{"compound": "CaPbMnCl6", "space_group": "P-31c, #163", "method": "r2SCAN+U+rVV10", "energy above the convex hull [meV per atom]": 30, "volumetric mass density [g/cm^3]": 3.52, "DFT+SOC formation energy [eV per atom]": -1.853}
{"compound": "sodium orthoniobate", "space_group": "P2/c, #13", "method": "r2SCAN", "energy above the convex hull [meV per atom]": 8, "E_coh [eV per atom]": 5.06, "volumetric mass density [g/cm^3]": 3.90, "expt.": "Na3NbO4 (form A, monoclinic, C2/m): density = 3.84 g/cm³ (X-ray density, Z = 8, X-ray powder diffraction)"}
{"compound": "Cs2HgHfCl6", "space_group": "R-3m, #166", "method": "r2SCAN+rVV10", "energy above the convex hull [meV per atom]": 116, "E_coh [eV per atom]": 3.74, "volumetric mass density [g/cm^3]": 3.66, "DFT+SOC formation energy [eV per atom]": -2.046}
{"compound": "C26H30O10", "space_group": "P-1, #2", "method": "r2SCAN+rVV10", "energy above the convex hull [meV per atom]": 216, "E_coh [eV per atom]": 4.85, "volumetric mass density [g/cm^3]": 1.48}
{"compound": "Cs2AcNp3O12", "space_group": "C2/m", "method": "r2SCAN+U", "energy above the convex hull [meV per atom]": 0.0, "volumetric mass density [g/cm^3]": 7.17}
{"compound": "C25H25BrO5", "space_group": "P1", "method": "r2SCAN+rVV10", "energy above the convex hull [meV per atom]": 193, "E_coh [eV per atom]": 4.96, "volumetric mass density [g/cm^3]": 1.47}
{"compound": "TlCeAgS3", "space_group": "Cmcm", "method": "r2SCAN+rVV10", "energy above the convex hull [meV per atom]": 0.0, "E_coh [eV per atom]": 4.39, "volumetric mass density [g/cm^3]": 6.21, "DFT+SOC formation energy [eV per atom]": -1.178}
{"compound": "CsLiSiAs2", "space_group": "Cmme", "method": "r2SCAN+rVV10", "energy above the convex hull [meV per atom]": 56, "E_coh [eV per atom]": 3.20, "volumetric mass density [g/cm^3]": 3.73}
{"compound": "SrMg2Ti2O7", "space_group": "Imm2, #44", "method": "r2SCAN", "energy above the convex hull [meV per atom]": 39, "E_coh [eV per atom]": 6.12, "volumetric mass density [g/cm^3]": 4.29}
{"compound": "Y2AtCl2", "space_group": "C2/m, #12", "method": "r2SCAN+rVV10", "energy above the convex hull [meV per atom]": 4, "volumetric mass density [g/cm^3]": 5.23, "DFT+SOC formation energy [eV per atom]": -1.812}
{"compound": "LiTl2InCl6", "space_group": "Fm-3m, #225", "method": "r2SCAN+rVV10", "energy above the convex hull [meV per atom]": 6, "E_coh [eV per atom]": 3.20, "volumetric mass density [g/cm^3]": 4.96, "DFT+SOC formation energy [eV per atom]": -1.479}
{"compound": "CsAg2(SeO3)2", "space_group": "P-1, #2", "method": "r2SCAN", "energy above the convex hull [meV per atom]": 87, "E_coh [eV per atom]": 3.40, "volumetric mass density [g/cm^3]": 4.76}
{"compound": "Sr4Nb2O9", "space_group": "P-1, #2", "method": "r2SCAN", "energy above the convex hull [meV per atom]": 29, "E_coh [eV per atom]": 6.19, "volumetric mass density [g/cm^3]": 5.21}
{"compound": "BaRhH3", "space_group": "C2221", "method": "r2SCAN", "energy above the convex hull [meV per atom]": 25, "E_coh [eV per atom]": 3.46, "volumetric mass density [g/cm^3]": 5.53}
{"compound": "CrPaSi2O8", "space_group": "I-4m2, #119", "method": "r2SCAN+U", "energy above the convex hull [meV per atom]": 205, "volumetric mass density [g/cm^3]": 5.71, "DFT+SOC formation energy [eV per atom]": -3.016}
{"compound": "InPa(BO3)2", "space_group": "C2/c, #15", "method": "r2SCAN", "energy above the convex hull [meV per atom]": 97, "E_coh [eV per atom]": 6.51, "volumetric mass density [g/cm^3]": 5.69, "DFT+SOC formation energy [eV per atom]": -2.699}
{"compound": "Ca2CoWO6", "space_group": "C2/m", "method": "r2SCAN+U", "energy above the convex hull [meV per atom]": 26, "volumetric mass density [g/cm^3]": 5.92}
{"compound": "Co3Nb(PO4)4", "space_group": "Pm", "method": "r2SCAN+U", "energy above the convex hull [meV per atom]": 75, "volumetric mass density [g/cm^3]": 3.78}
{"compound": "Tl7SbSe6", "space_group": "R3, #146", "method": "r2SCAN+rVV10", "energy above the convex hull [meV per atom]": 56, "E_coh [eV per atom]": 2.89, "volumetric mass density [g/cm^3]": 7.73, "DFT+SOC formation energy [eV per atom]": -0.298}
{"compound": "Li8Ti4O11", "space_group": "P1", "method": "r2SCAN+U", "energy above the convex hull [meV per atom]": 40, "volumetric mass density [g/cm^3]": 3.30}
{"compound": "Ba2FeS3", "space_group": "Pnma, #62", "method": "r2SCAN+rVV10", "energy above the convex hull [meV per atom]": 21, "E_coh [eV per atom]": 4.93, "volumetric mass density [g/cm^3]": 4.50}
{"compound": "C22H18Cl2N2Pd", "space_group": "P-1", "method": "r2SCAN+rVV10", "energy above the convex hull [meV per atom]": 206, "E_coh [eV per atom]": 5.13, "volumetric mass density [g/cm^3]": 1.70}
{"compound": "C11H12F2N4O3", "space_group": "P21, #4", "method": "r2SCAN+rVV10", "energy above the convex hull [meV per atom]": 290, "E_coh [eV per atom]": 4.80, "volumetric mass density [g/cm^3]": 1.66}
{"compound": "K2(H3PO4)(SeO4)", "space_group": "Pc", "method": "r2SCAN", "energy above the convex hull [meV per atom]": 0.0, "E_coh [eV per atom]": 4.10, "volumetric mass density [g/cm^3]": 2.65}